Calculated properties

| Formula | Symmetry | Theory | Result |
|---|---|---|---|
| orthorhombic ThReB$_{4}$ | Cmmm | r²SCAN | average volume of thorium atoms by Bader partitioning 17.9 Å³; average volume of rhenium atoms by Bader partitioning 14.9 Å³; average volume of boron atoms by Bader partitioning 8.5 Å³ |
| hexagonal SnNbS$_{2}$ | P6$_{3}$/mmc | r²SCAN | d$_{NN}$(Nb–S) 2.48 Å; d$_{NN}$(Sn–S) 2.81 Å |
| orthorhombic CdB$_{2}$C$_{2}$ | Pnnm | r²SCAN | computed electronic band gap 0.00 eV |
| tetragonal Au$_{5}$In$_{4}$Sn | I4/m | r²SCAN | optical reflectivity R at 450 nm 85 %; optical reflectivity R at 550 nm 85 %; optical reflectivity R at 633 nm 83 %; optical reflectivity R at 650 nm 83 % |